First-principles data

We ran r²SCAN on NbRh2 (Cmmm) and found that its energy above the hull (EAH) is 0.0 meV atom⁻¹, its crystal binding energy relative to isolated atoms is 6.32 eV atom⁻¹, its DOS(E_F) is 0.57 per eV per atom, its band-structure Sommerfeld coefficient γ_band is 4.02 mJ/(mol K²) and its crystallographic density D_x is 11.08 g/cc. When intermetallic ZrCoIr (Imma) is calculated with r²SCAN, the energy above the hull (EAH) is 60 meV atom⁻¹, the crystal binding energy relative to isolated atoms is 6.44 eV atom⁻¹, the DOS(E_F) is 0.58 per eV per atom, the band-structure Sommerfeld coefficient γ_band is 4.14 mJ/(mol K²), the crystallographic density D_x is 12.23 g/cc and the E_form (SOC) is -0.597 eV atom⁻¹. We ran PBEsol+DMFT on intermetallic FePb4 (P4/mcc) (lattice parameters set to FeSn4 values) and found that its electronic specific-heat coefficient γ is 9.935 mJ/(mol K²). We ran r²SCAN on intermetallic La5Co4 (C2/m) and found that its energy above the hull (EAH) is 121 meV atom⁻¹, its crystal binding energy relative to isolated atoms is 4.23 eV atom⁻¹, its DOS(E_F) is 0.75 per eV per atom, its band-structure Sommerfeld coefficient γ_band is 15.84 mJ/(mol K²) and its crystallographic density D_x is 6.73 g/cc. When intermetallic Y3Co2Ga (P4/mmm) (under biaxial strain of -2.25% in the (001) plane, other dimensions fixed) is calculated with PBEsol+DMFT, the electronic specific-heat coefficient γ is 24.036 mJ/(mol K²). When intermetallic WCr4Ru (F-43m) is calculated with r²SCAN, the energy above the hull (EAH) is 287 meV atom⁻¹, the crystal binding energy relative to isolated atoms is 4.43 eV atom⁻¹, the DOS(E_F) is 0.83 per eV per atom, the band-structure Sommerfeld coefficient γ_band is 11.76 mJ/(mol K²), the crystallographic density D_x is 10.91 g/cc and the E_form (SOC) is 0.275 eV atom⁻¹. When AgAlSe2 (P-4m2) is calculated with PBEsol, the min. optical phonon freq. at Γ (imag. as negative) is 45.80 cm^-1, the average linear CTE at 300 K is 2.494 10⁻⁶/K, the macroscopic Grüneisen parameter at 300 K is 0.290, the heat capacity at 300 K under constant pressure is 92.88 J/(mol K) and the entropy at 298.15 K is 152.88 J/(mol K). When strontium cadmium phosphide (SrCd2P2) (P-3m1) is calculated with r²SCAN, the heat capacity at constant volume (50 K) is 45.5 J/(mol K), the heat capacity at constant volume (100 K) is 83.0 J/(mol K), the heat capacity at constant volume (200 K) is 110.0 J/(mol K), the heat capacity at constant volume (298 K) is 117.5 J/(mol K), the heat capacity at constant volume (600 K) is 123.0 J/(mol K) and the heat capacity at constant volume (1000 K) is 124.0 J/(mol K). When intermetallic YV2Ga4 (I4/mmm) is calculated with PBEsol+DMFT at 600 K with a fixed double counting, the relative DMFT spectral weight of the magnetic ions at the poorer gap edge (taken as 0 for no gap or a gap set by a wide band) is 0.00 % and the electronic heat capacity coefficient by DMFT is 13.44 mJ/(mol K²). We ran r2SCAN+rVV10 on orthorhombic silicon diphosphide (SiP2) (Pnma) and found that its heat capacity at constant volume (50 K) is 9.0 J/(mol K), its heat capacity at constant volume (100 K) is 24.9 J/(mol K), its heat capacity at constant volume (200 K) is 48.9 J/(mol K), its heat capacity at constant volume (298 K) is 60.3 J/(mol K), its heat capacity at constant volume (600 K) is 70.8 J/(mol K) and its heat capacity at constant volume (1000 K) is 73.2 J/(mol K). When Ti6Fe7Zn5 (P-3m1) (double counting: fixed, bands: r2scan, kelvin: 600) is calculated with r2SCAN+DMFT at 600 K with a fixed double counting, the relative DMFT spectral weight of the magnetic ions at the poorer gap edge (taken as 0 for no gap or a gap set by a wide band) is 0.00 % and the electronic heat capacity coefficient by DMFT is 122 mJ/(mol K²). We ran r²SCAN on intermetallic GaSn4 (C2/m) and found that its energy above the hull (EAH) is 227 meV atom⁻¹, its crystal binding energy relative to isolated atoms is 2.95 eV atom⁻¹, its DOS(E_F) is 0.48 per eV per atom, its band-structure Sommerfeld coefficient γ_band is 5.60 mJ/(mol K²), its crystallographic density D_x is 6.96 g/cc and its E_form (SOC) is 0.231 eV atom⁻¹. We ran r²SCAN on LaScAg (P4/nmm) and found that its energy above the hull (EAH) is 11 meV atom⁻¹, its crystal binding energy relative to isolated atoms is 3.79 eV atom⁻¹, its DOS(E_F) is 0.94 per eV per atom, its band-structure Sommerfeld coefficient γ_band is 6.60 mJ/(mol K²) and its crystallographic density D_x is 5.94 g/cc. When intermetallic ZrCoGa (P-62m) is calculated with r2SCAN, harmonic, at constant volume, the harmonic phonon specific heat C_ph at 298 K using the r2SCAN functional is 70.2 J/(mol K). When intermetallic Ba3Ag2Zn9 (Immm) is calculated with r²SCAN, the energy above the hull (EAH) is 101 meV atom⁻¹, the crystal binding energy relative to isolated atoms is 1.96 eV atom⁻¹, the DOS(E_F) is 0.57 per eV per atom, the band-structure Sommerfeld coefficient γ_band is 18.6 mJ/(mol K²) and the crystallographic density D_x is 6.20 g/cc. We ran r²SCAN on gadolinium vanadium oxide (Gd2V2O7) (Fd-3m) and found that its energy above the hull (EAH) is 72 meV atom⁻¹, its crystal binding energy relative to isolated atoms is 6.57 eV atom⁻¹, its DOS(E_F) is 0.12 per eV per atom, its band-structure Sommerfeld coefficient γ_band is 3.2 mJ/(mol K²) and its crystallographic density D_x is 6.85 g/cc. We ran r²SCAN on intermetallic LaAcRh4 (F-43m) and found that its energy above the hull (EAH) is 0.0 meV atom⁻¹, its crystal binding energy relative to isolated atoms is 5.53 eV atom⁻¹, its DOS(E_F) is 0.41 per eV per atom, its band-structure Sommerfeld coefficient γ_band is 5.88 mJ/(mol K²), its crystallographic density D_x is 11.2 g/cc and its E_form (SOC) is -0.668 eV atom⁻¹. When sodium uranium titanium nitride (Na3U2TiN6) (C2/m) is calculated with r²SCAN, the energy above the hull (EAH) is 14 meV atom⁻¹, the crystal binding energy relative to isolated atoms is 5.18 eV atom⁻¹, the DOS(E_F) is 0.09 per eV per atom, the band-structure Sommerfeld coefficient γ_band is 2.5 mJ/(mol K²), the crystallographic density D_x is 6.93 g/cc and the E_form (SOC) is -1.258 eV atom⁻¹. We ran r²SCAN on intermetallic Zr3NiRh2 (Cmmm) and found that its energy above the hull (EAH) is 95 meV atom⁻¹, its crystal binding energy relative to isolated atoms is 6.07 eV atom⁻¹, its DOS(E_F) is 0.97 per eV per atom, its band-structure Sommerfeld coefficient γ_band is 13.74 mJ/(mol K²) and its crystallographic density D_x is 8.65 g/cc. When intermetallic Zr4AgZn3 (P4/mmm) is calculated with r²SCAN, the energy above the hull (EAH) is 63 meV atom⁻¹, the crystal binding energy relative to isolated atoms is 3.96 eV atom⁻¹, the DOS(E_F) is 0.98 per eV per atom, the band-structure Sommerfeld coefficient γ_band is 18.48 mJ/(mol K²) and the crystallographic density D_x is 7.36 g/cc. When intermetallic HfIrCoIn (F-43m) is calculated with PBEsol+DMFT, the electronic specific-heat coefficient γ is 22.660 mJ/(mol K²). We ran r²SCAN on Sc2Fe3Pt (P63/mmc) and found that its energy above the hull (EAH) is 47 meV atom⁻¹, its crystal binding energy relative to isolated atoms is 5.10 eV atom⁻¹, its DOS(E_F) is 0.61 per eV per atom, its band-structure Sommerfeld coefficient γ_band is 8.58 mJ/(mol K²), its crystallographic density D_x is 8.11 g/cc and its E_form (SOC) is -0.480 eV atom⁻¹. We ran PBEsol on CdIn2GeO6 (R-3) and found that its min. optical phonon freq. at Γ (imag. as negative) is 90.74 cm^-1, its average linear CTE at 300 K is 4.916 10⁻⁶/K, its macroscopic Grüneisen parameter at 300 K is 0.760, its heat capacity at 300 K under constant pressure is 198.9 J/(mol K) and its entropy at 298.15 K is 213.2 J/(mol K). We ran r²SCAN on intermetallic SrCuSn6 (P4/mmm) and found that its energy above the hull (EAH) is 167 meV atom⁻¹, its crystal binding energy relative to isolated atoms is 3.22 eV atom⁻¹, its DOS(E_F) is 0.45 per eV per atom, its band-structure Sommerfeld coefficient γ_band is 8.40 mJ/(mol K²), its crystallographic density D_x is 6.32 g/cc and its E_form (SOC) is -0.064 eV atom⁻¹.